U4Tc7Si6 (Im-3m, No. 229) by r²SCAN => total magnetic moment per atom 0.16 μ_B/atom
EuScGe (I4/mmm, No. 139) by r²SCAN => total magnetic moment per atom 0.00 μ_B/atom
Sr6Al2Sn (Immm, No. 71) by r²SCAN => total magnetic moment per atom 0.05 μ_B/atom
CaCe4N6 (C2/m, No. 12) by r²SCAN => total magnetic moment per atom 0.00 μ_B/atom
Tl2Cu2SnTe4 (Fmm2, No. 42) by r²SCAN+rVV10 => total magnetic moment per atom 0.00 μ_B/atom
Cs4Sc2S5 (P-1) by r²SCAN => total magnetic moment per atom 0.00 μ_B/atom
CaCuFeGe2 (I-4m2), +2.4% biaxial strain in the (001) plane by GGA-PBEsol (remark: not the ground state) => total magnetic moment per atom 0.45 μ_B/atom
Ge2TeS2 (Cc) by r²SCAN+rVV10 => total magnetic moment per atom 0.00 μ_B/atom
Tb4Zn3Al (Pmmm, No. 47) by r²SCAN (remark: 4f moments left out) => total magnetic moment per atom 0.00 μ_B/atom
C15 HfCo2 (Fd-3m) by rVV10 => total magnetic moment per atom 0.00 μ_B/atom
Ba3Mn4Hg2As4 (P-3m1, No. 164) by r²SCAN => total magnetic moment per atom 0.00 μ_B/atom
In3VO6 (R3, No. 146) by r²SCAN+U => total magnetic moment per atom 0.00 μ_B/atom
Li2TlCrF6 (C2/c, No. 15) by r²SCAN+U => total magnetic moment per atom 0.30 μ_B/atom
Ni3Li (Pmm2, No. 25) by HSE => total magnetic moment per atom 0.48 μ_B/atom
AgAlS2 (P3m1, No. 156) by HSEsol => total magnetic moment per atom 0.00 μ_B/atom
CsLaMnTe3 (Cmcm) by r²SCAN+rVV10 => total magnetic moment per atom 0.00 μ_B/atom